Simulation summary

With DFT (r2SCAN), we obtain for Y₃Mg₂C (Cmmm) (remark: metallic, and in good metals electrons carry most of the heat) a bulk over shear modulus of 1.62, a longitudinal sound speed of 4.93 km/s, a transverse sound speed of 2.87 km/s, a mean sound speed of 3.19 km/s, a Debye temperature of 325 K and a minimum lattice thermal conductivity of 0.70 W/(m K). With DFT (r2SCAN), we obtain for BaCr₂S₄ (Pmmn) (absolute temperature 600 K) a median speed (heat carriers along the worst direction) of 2.1 km/s and a median lifetime (heat carriers along the worst direction) of 9.4 ps. Calculations on Ag₂PdAuCl₆ (P1) with r2SCAN+rVV10 yield a magnetic moment of 0.0 μB/atom. Calculations on LaY2Ni (P4/mmm) with DFT (r2SCAN) yield a unscreened plasma energy of free electrons of 4.15 eV, a least unscreened plasma energy over polarisations of 3.30 eV, a lowest plasmon of 11.50 eV, a plasmonic quality −ε1/ε2 at 633 nm of 0.46, a sunlight absorbed by an opaque piece of 38 % and a daylight through a 10 nm film of 27 %. With r2SCAN+rVV10, we obtain for Rb₂MnSe₂ (Ibam) a rms displacement along one axis at 0 K (Rb) of 0.055 Å, a rms displacement along one axis at 0 K (Mn) of 0.050 Å and a rms displacement along one axis at 0 K (Se) of 0.050 Å. With DFT (r2SCAN), we obtain for Y₅Ni₂Al (I4/mcm) a magnetisation of 0.025 T and a spin polarisation at Fermi level of 10 %. Calculations on HoMoB₄ (Pbam) with r2SCAN shifted to the HSE06 gap yield a refractive index at long wavelengths of 5.37, an electronic permittivity of 28.8, a refractive index at 589 nm of 3.85, a birefringence at long wavelengths of 0.496, a birefringence at 589 nm of 0.293 and an onset of direct absorption at 1 per μm of 0.65 eV. Calculations on Pd2GaAs (P21/c) with DFT (r2SCAN) yield a quadrupole coupling size (As) of 55.8 MHz and a highest NQR line (As) of 28.0 MHz.